DFT results

Crystal; Space group; Functional; Absorption cross section per unit volume of a small sphere in water from 400 to 700 nm [μm²/μm³]; Absorption cross section per unit volume of a small sphere in water from 700 to 1350 nm [μm²/μm³]
Ga₄AgNi₃La₂; #115; DFT-r2SCAN; 22; 5.8
Al₈W₃; #12; DFT-r2SCAN; 5.9; 2.1
Ag₆PdY₂; #12; DFT-r2SCAN; 24; 6.2
In₄SbSe₃; #139; r²SCAN+rVV10; 13; 12
PdY₄PS₂; #10; DFT-r2SCAN; 18; 13
CsCl-type PdMg; -; DFT-r2SCAN; 33; 3.0
Au₂AgMg₂; #12; DFT-r2SCAN; 23; 2.9
GaIn₅Sr₆; #65; DFT-r2SCAN; 29; 6.5